When Bi3SbS6 (space group Cmc21) is calculated with r2SCAN+rVV10, the m*h,b is 0.70 m0, the mh* (∥ c) is 1.9 m0 and the effective mass of holes in the a direction is 3.0 m0. We ran rev-vdW-DF2 on K₂PbBr₄ (space group #12) (remark: doubtful: it includes the strain energy of another functional's geometry) and found that its formation enthalpy is -1.60 eV atom⁻¹. We ran r2SCAN+rVV10 on GaAlS₃ (space group #36) and found that its B/G is 1.74, its longitudinal wave velocity is 4.98 km s⁻¹, its transverse sound velocity is 2.84 km s⁻¹, its average sound velocity is 3.16 km s⁻¹, its Debye temp. is 349 K and its κ_min is 0.82 W m⁻¹ K⁻¹. We ran r2SCAN on Ba5Au2O8 (space group I4/mmm) and found that its elastic constant C11 is 131 GPa, its elastic constant C12 is 104 GPa, its elastic constant C13 is 43.6 GPa, its elastic constant C33 is 161 GPa, its elastic constant C44 is 29.8 GPa and its elastic constant C66 is 63.3 GPa. We ran MS0 on GaCoF6 (space group R-3) and found that its electronic density of states near the Fermi level (within about 0.2 eV) is 0.618 states/eV per atom, its spin polarization near the Fermi level is -99.98 % and its maximum local spin moment is 3.238 μ_B. We ran r2SCAN+U+rVV10 on CsTiBr₃ (space group #12) and found that its distance between the nearest titanium and bromine atoms is 2.69 Å and its distance between the nearest cesium and bromine atoms is 3.78 Å. When Lu₃CuO₆ (space group #2) (evaluated at temperature T = 300 K) is calculated with r2SCAN, the phonon frequency at 50% of cumulative κ_lat (grain size 100 nm) is 88 1/cm and the phonon frequency at 90% of cumulative κ_lat (grain size 100 nm) is 324 1/cm. We ran r2SCAN on ZrTi₂O₆ (space group #8) and found that its F_vib including zero-point energy at 50 K is 72 meV/atom, its F_vib including zero-point energy at 100 K is 70 meV/atom, its F_vib including zero-point energy at 200 K is 63 meV/atom, its F_vib including zero-point energy at 298 K is 48 meV/atom, its F_vib including zero-point energy at 600 K is -32 meV/atom and its F_vib including zero-point energy at 1000 K is -193 meV/atom. When Y2HfNi9 (space group R-3m) is calculated with r2SCAN, the 4d-projected electron count per Y site in the occupied bands is 2.4, the centroid of the occupied Y 4d PDOS (EF = 0) is -2.64 eV, the 5d-projected electron count per Hf site in the occupied bands is 3.0, the centroid of the occupied Hf 5d PDOS (EF = 0) is -2.77 eV, the 3d-projected electron count per Ni site in the occupied bands is 8.8 and the centroid of the occupied Ni 3d PDOS (EF = 0) is -2.07 eV. We ran r2SCAN+rVV10 on the (001) surface of ErBiCl₆ (space group #38) and found that its surface energy σ is 0.13 J/m^2. When Sr₆TeSe₂S₃ (space group #12) (evaluated at temperature T = 600 K) is calculated with r2SCAN+rVV10, the percentage ratio of third-order to harmonic forces under classical thermal sampling is 25, the percentage contribution of four-phonon processes to the scattering of heat-carrying phonons is 12 and the 100 × κC/(κP + κC) is 9. We ran HSE06 on CoZn (space group Pmmn) (remark: doubtful: it relaxed to a cell whose proportions differ from the given one's by over 8%) and found that its volume per atom is 13.2 Å^3/atom.